Calculated properties

Formula; Space group; System; Theory; Remark; Result; measured
CsCl-type LaHg; Pm-3m; (100) surface, ending in Hg over La; r²SCAN; -; workfunction 4.07 eV; -
Pd2RuF8; C2/m; -; r²SCAN; -; "Bader volume averaged over Pd sites 14.8 Å³; Bader volume averaged over Ru sites 10.5 Å³; Bader volume averaged over F sites 13.1 Å³"; -
orthorhombic BaB2Se6(001) with an orthorhombic YGe(010) overlayer; -; -; r2SCAN+rVV10; this method failed a lab check: work of separation; ideal work of separation (W_sep) 1.47 J/m^2; -
Li2Mg5Ga4Te12; Pc; -; r²SCAN; -; compression modulus 31 GPa; -
TiCoAl2; P4/mmm; -; r2SCAN with spin–orbit coupling; -; "orbital moment per Ti atom (M ∥ c) -0.009 μ_B; orbital moment μ_L of Ti for spins parallel to the a axis -0.001 μ_B"; -
dwornikite (NiSO4·H2O); -; -; r2SCAN+U; in its own antiferromagnetic order; net spin moment 0.00 Bohr magnetons per atom; -
KTlSr2Br6; R3; -; B3PW91; -; volume 40.3 Å^3/atom; -
CaMn(SeO4)2; R-3; -; r2SCAN+U; -; "Curie temp. 1.8 K; mean-field ordering temperature 2.6 K; Weiss temperature θ_W 2.6 K; spin-wave bandwidth 0.40 meV; quadratic spin-wave dispersion coefficient 1.0 meV Å²; micromagnetic exchange stiffness 0.01 pJ/m"; -
Zn3Se2S; Cc; H_i; HSE06; -; "(+1/-1) transition level above the valence band 1.85 eV; (+1/-1) transition level below the conduction band 0.82 eV"; -
YMoO3; Pnma; -; HSE06; not the ground state; largest on-site spin moment 1.926 μ_B; -
ScInGaCrO6; R3; -; HSE06; -; E_f -2.37 eV/atom; -
GaAlO3; R-3; -; G₀W₀@r2SCAN, with spin-orbit coupling where it matters, averaged at 300 K, over all directions; -; average hole effective mass (G0W0) 1.92 m₀; -
C24H20BRb; I-42m; electron carriers; r2SCAN with spin–orbit coupling; -; "Seebeck coefficient at 600 K and a carrier concentration of 1e+18 cm⁻³ -717 uV/K; Seebeck coefficient at 600 K and a carrier concentration of 1e+19 cm⁻³ -518 uV/K; Seebeck coefficient at 600 K and a carrier concentration of 1e+20 cm⁻³ -320 uV/K; Seebeck coefficient at 600 K and a carrier concentration of 1e+21 cm⁻³ -122 uV/K"; -
ZrAu2Zn6; C2/m; -; r²SCAN; -; "Drude plasma energy ħΩ_p 4.44 eV; root-mean-square Fermi velocity 6.17 ×10⁵ m/s; figure of merit ρ_0λ 17.0 ×10⁻¹⁶ Ω m²; lowest Drude plasma frequency 3.50 eV; maximum plasma frequency 5.12 eV; resistivity × MFP along the best axis 13.1 ×10⁻¹⁶ Ω m²"; -
ScRh6Ga5; Cmmm; -; r²SCAN; -; "Drude plasma energy ħΩ_p 3.98 eV; root-mean-square Fermi velocity 5.36 ×10⁵ m/s; figure of merit ρ_0λ 18.9 ×10⁻¹⁶ Ω m²; lowest Drude plasma frequency 3.41 eV; maximum plasma frequency 4.45 eV; resistivity × MFP along the best axis 15.7 ×10⁻¹⁶ Ω m²"; -
MgV4O8; C2; -; r2SCAN+U; without LO-TO splitting; highest Γ-point phonon frequency 696 cm⁻¹; -
Bi2S6O21; P-1; -; r2SCAN+rVV10 shifted to the HSE06 gap; -; "RI at 589 nm (43° from the c axis) 1.76; principal refractive index at 589 nm (35° from a) 1.77; RI (λ = 589 nm, close to the ac-plane normal) 1.79"; -
crystalline NiW/HfO2 interface, with 7 O/nm² at the interface; -; -; r2SCAN with HSE06 band edges; "a learned potential made the glass; doubtful"; Schottky barrier Φ_p 3.221 eV; -
ordered CaRu2BSn0.5Si1.5; I4mm; -; r²SCAN; -; volume 15.8 Å^3/atom; -
Cu5GaSe6; Fmm2; -; r²SCAN; -; electronic density of states at the Fermi level N(E_F) 0.69 per eV per atom; -
ordered Sc3GeTe1.5Se0.5; C2/m; -; r²SCAN; -; "CIE L* 68; CIE 1976 a* coordinate 4; b* 2; colour coordinate C* (CIELAB) 5"; -
PbCO3; Pmmn; -; HSE06; -; "computed direct band gap 5.172 eV; median of the energy distribution of optical transitions 8.732 eV"; PbCO3 (Pnma): band gap = 4.4 eV
Ca4GeSe5; I4; (110) slab, outermost layer CaSe, subsurface CaSe, CaSe and CaSe, from the bulk band edges; HSE06; -; conduction band minimum below the vacuum level 2.08 eV; -
MgHfN2; P3m1; biaxially strained by -1% in the (11-20) plane; r2SCANh; -; computed direct band gap 4.415 eV; -